AuInSe2 in C2 | r2SCAN+rVV10 shifted to the HSE06 gap | long-wavelength refractive index 2.85 | optical dielectric constant 8.11 | refractive index at 589 nm 3.22 | static electronic birefringence 0.322 | birefringence Δn at 589 nm 0.435 | optical absorption edge at 1 μm⁻¹ (direct transitions only) 2.44 eV
SnAsSe4 in C2/m | r2SCAN+rVV10 | elastic shear modulus 16.2 GPa | E-modulus 41.6 GPa | lateral contraction ratio ν 0.28 | density 5.71 g cm⁻³ | bulk modulus (K) 23.3 GPa | universal anisotropy index A^U 3.8
TiTeS2 in Pmn21 | HSE06+D3(BJ) | theoretical E_gap 0.53 eV
BaHfS3 in Pnma | DFT (r2SCAN) | stiffness matrix element C11 124 GPa | stiffness matrix element C12 44.0 GPa | stiffness matrix element C13 63.8 GPa | stiffness matrix element C22 145 GPa | stiffness matrix element C23 58.2 GPa | stiffness matrix element C33 117 GPa